Calculated properties

Crystal; Space group; Functional; Result
C14H11NO3S; P-1; r2SCAN+rVV10; "mean Bader effective charge QB of C 0.20 e; mean Bader effective charge QB of H 0.17 e; mean Bader effective charge QB of O -1.20 e; mean Bader effective charge QB of N -1.36 e; mean Bader effective charge QB of S 0.33 e"
Cu₂PdSrSi; Imm2; r2SCAN; "mean Bader effective charge QB of Sr 1.40 e; mean Bader effective charge QB of Pd -0.84 e; mean Bader effective charge QB of Cu -0.27 e; mean Bader effective charge QB of Si -0.01 e"
Ga₃RhCa₃Ge₂; P6̄2m; r2SCAN; "mean Bader effective charge QB of Ca 1.34 e; mean Bader effective charge QB of Rh -1.18 e; mean Bader effective charge QB of Ga -0.06 e; mean Bader effective charge QB of Ge -1.32 e"
AlFe₄Y₄; C2/m; r2SCAN; "mean Bader effective charge QB of Y 1.42 e; mean Bader effective charge QB of Fe -1.45 e; mean Bader effective charge QB of Al 0.13 e"
AgEu₂Te₄; P4̄m2; r2SCAN+rVV10; "mean Bader effective charge QB of Ag -0.04 e; mean Bader effective charge QB of Eu 1.45 e; mean Bader effective charge QB of Te -0.71 e"
VHfTe₄; P2/m; r2SCAN+rVV10; "mean Bader effective charge QB of Hf 1.75 e; mean Bader effective charge QB of V 1.16 e; mean Bader effective charge QB of Te -0.73 e"
MgRa₂Cl₆; P2₁/c; r2SCAN+rVV10; "mean Bader effective charge QB of Ra 1.67 e; mean Bader effective charge QB of Mg 1.73 e; mean Bader effective charge QB of Cl -0.84 e"
Pd₄NiSr₂Sb₃; P4̄m2; r2SCAN; "mean Bader effective charge QB of Sr 1.43 e; mean Bader effective charge QB of Ni 0.06 e; mean Bader effective charge QB of Pd -0.67 e; mean Bader effective charge QB of Sb -0.08 e"
CaHgSn; P63/mmc; r2SCAN; "mean Bader effective charge QB of Ca 1.43 e; mean Bader effective charge QB of Hg -0.79 e; mean Bader effective charge QB of Sn -0.64 e"
TaRu₂Ba₃O₉; P6₃/mmc; r2SCAN; "mean Bader effective charge QB of Ba 1.61 e; mean Bader effective charge QB of Ru 1.61 e; mean Bader effective charge QB of Ta 2.92 e; mean Bader effective charge QB of O -1.22 e"
Sn₂UCuS₅; Cmc2₁; r2SCAN+rVV10; "mean Bader effective charge QB of Cu 0.53 e; mean Bader effective charge QB of U 2.11 e; mean Bader effective charge QB of Sn 1.07 e; mean Bader effective charge QB of S -0.96 e"
SnNi₂₁B₂₀; Pm3̄m; r2SCAN; "mean Bader effective charge QB of Ni 0.23 e; mean Bader effective charge QB of Sn 0.44 e; mean Bader effective charge QB of B -0.27 e"
Ru₂Mg₂BaO₇; I4/mmm; r2SCAN; "mean Bader effective charge QB of Ba 1.60 e; mean Bader effective charge QB of Mg 1.75 e; mean Bader effective charge QB of Ru 1.81 e; mean Bader effective charge QB of O -1.25 e"
SnCr₂KO₈; P1; r2SCAN+U; "mean Bader effective charge QB of K 0.90 e; mean Bader effective charge QB of Cr 2.18 e; mean Bader effective charge QB of Sn 2.64 e; mean Bader effective charge QB of O -0.99 e"
GaCu₈; I4/mmm; r2SCAN; "mean Bader effective charge QB of Cu -0.03 e; mean Bader effective charge QB of Ga 0.26 e"
Sc4Rh3Al; P4/mmm; r2SCAN; "mean Bader effective charge QB of Sc 1.53 e; mean Bader effective charge QB of Rh -1.79 e; mean Bader effective charge QB of Al -0.76 e"